Q: What does DD-RSH-CAM give for the point defect P_{Si} in triclinic CaSi2O5 (P-1) (2i Wyckoff site with reduced coordinates (0.37, 0.3, 0.93))?
A: The transition level above valence band (+1/-1) is 6.90 eV and the transition level below conduction band (+1/-1) is 2.08 eV.

Task: estimate the r2SCAN+rVV10 with HSE06 band edges result for the point defect In_{i} in monoclinic In3BiS4 (Cc).
Answer: transition level above valence band (+1/0) 1.19 eV and transition level below conduction band (+1/0) 0.01 eV

Task: estimate the DD-RSH-CAM result for the point defect Si_{Ga} in tetragonal ordered AgGa0.5Al0.5Te2 (I-4) (remark: further charges may be stable).
Answer: transition level above valence band (+1/-1) 1.45 eV and transition level below conduction band (+1/-1) 0.52 eV

Task: estimate the DD-RSH-CAM result for the point defect Li_{Mg} in normal spinel magnesium orthotitanate (remark: further charges may be stable).
Answer: transition level above valence band (0/-1) 2.27 eV and transition level below conduction band (0/-1) 6.03 eV

Task: estimate the r2SCAN+rVV10 with HSE06 band edges result for the point defect H_{i} in monoclinic ZnCd2Te3 (Cc).
Answer: transition level above valence band (+1/-1) 0.99 eV and transition level below conduction band (+1/-1) 0.77 eV

Q: What does HSE06 give for the point defect O_{i} in orthorhombic magnesium selenate (MgSeO4) (Pnma)?
A: The transition level above valence band (+2/+1) is 1.02 eV, the transition level below conduction band (+2/+1) is 4.60 eV, the transition level above valence band (+1/0) is 1.50 eV, the transition level below conduction band (+1/0) is 4.13 eV, the transition level above valence band (0/-2) is 3.79 eV and the transition level below conduction band (0/-2) is 1.84 eV.

Q: What does r2SCAN with HSE06 band edges give for the point defect Vac_{O} in triclinic TaZnO3F (P-1) (2i Wyckoff site with reduced coordinates (0.24, 0.31, 0.5)) (remark: further charges may be stable)?
A: The transition level above valence band (+2/0) is 4.11 eV, the transition level below conduction band (+2/0) is 1.87 eV, the transition level above valence band (0/-1) is 4.82 eV and the transition level below conduction band (0/-1) is 1.16 eV.

Task: estimate the HSE06 result for Tm vacancy in Tm6UO12 (R-3) (remark: 4f levels left out).
Answer: transition level above valence band (-2/-3) 1.84 eV and transition level below conduction band (-2/-3) 1.88 eV

Task: estimate the r2SCAN+rVV10 with HSE06 band edges result for the point defect Si_{Al} in monoclinic Al2InAs3 (Cc) (Wyckoff position 4a (0.0, 0.42, 1)) (remark: further charges may be stable).
Answer: transition level above valence band (+1/-1) 2.00 eV and transition level below conduction band (+1/-1) 0.03 eV

Task: estimate the HSE06 result for the point defect H_{i} in tetragonal ordered Mg0.5Hg0.25Zn0.25Se (I-42m).
Answer: transition level above valence band (+1/-1) 1.89 eV and transition level below conduction band (+1/-1) 0.25 eV

Task: estimate the r2SCAN with HSE06 band edges result for the point defect Al_{Si} in orthoenstatite magnesium metasilicate (Wyckoff site 8c, atomic coordinates 0.2, 0.03, 0.84).
Answer: transition level above valence band (0/-1) 1.57 eV and transition level below conduction band (0/-1) 5.20 eV

Q: What does HSE06 give for the point defect F_{S} in tetragonal GaAgSiS4 (I-4)?
A: The transition level above valence band (+1/0) is 2.20 eV, the transition level below conduction band (+1/0) is 1.36 eV, the transition level above valence band (0/-1) is 2.34 eV and the transition level below conduction band (0/-1) is 1.22 eV.